When orthorhombic IrGa2O6 [No. 58] (+1% uniaxial strain along [100]) is calculated with r2SCAN, the maximum distance from Ir to its first-shell neighbors is 1.954 Å and the mean lateral strain ε_lat is -0.209 %.